Simulation summary

DFT (r2SCAN) run on Hf6FeTe2 in P31m, Cl substituting for Te, 1 in 6 finished: density of states within about 0.4 eV of the Fermi energy = 0.676 states/eV per atom
hybrid DFT (HSE06) run on Nb3Te4 in P63/m, hexagonal, I_Te defect (6-fold site), site fraction 1/16 finished: density of states within about 0.4 eV of the Fermi energy = 0.283 states/eV per atom
GAM run on Ba2Pt5Ga4 in Fmmm, orthorhombic, Al_Ga defect, site fraction 1/12 finished: density of states within about 0.4 eV of the Fermi energy = 0.408 states/eV per atom
HISS run on Hf4MnRh3 in P4/mmm, tetragonal, Pt_Rh defect (next to 8 Hf and 6 Rh), site fraction 1/12 finished: density of states within about 0.4 eV of the Fermi energy = 0.477 states/eV per atom
hybrid DFT (HSE06) run on Mn3Fe3Ge2 in P-6m2, In substituting for Ge (site 1 of 2), 1 in 6 (remark: doubtful: the cells may be in different spin or electronic states, so their differences needn't come from the stated change) finished: density of states within about 0.4 eV of the Fermi energy = 0.327 states/eV per atom, electron spin polarization in an energy window around E_F = -22.38 %, total spin magnetic moment of the cell = 60.2 μ_B, maximum atom-resolved spin moment = 3.910 μ_B
DFT-PBEsol run on Ti4BN2 in Cmcm, orthorhombic, C_B defect, site fraction 1/6 finished: density of states within about 0.4 eV of the Fermi energy = 0.459 states/eV per atom
LAK run on CdSnTe2 in P4/mmm, tetragonal finished: density of states within about 0.4 eV of the Fermi energy = 0.211 states/eV per atom
r2SCAN+rVV10 run on Hf2SnPtSe8 in P2/m, monoclinic, uniaxial strain ε = +2.4% along [100] finished: density of states within about 0.4 eV of the Fermi energy = 0.213 states/eV per atom, energy relative to the unstrained structure = 3.410 meV atom⁻¹, uniaxial stress (+ tensile, − compressive) = 1.942 GPa
TM run on BaLuP2O8 in P-3m1, trigonal, at a pressure of 2 GPa finished: density of states within about 0.4 eV of the Fermi energy = 0.765 states/eV per atom
MS2 run on Sc3GaO in Pm-3m, cubic finished: density of states within about 0.4 eV of the Fermi energy = 0.647 states/eV per atom
hybrid DFT (HSE06) run on ZrV5C6 in P4/mmm, tetragonal finished: density of states within about 0.4 eV of the Fermi energy = 0.418 states/eV per atom
mTASK run on Mo2Cr3Fe in R-3m, rhombohedral finished: density of states within about 0.4 eV of the Fermi energy = 1.179 states/eV per atom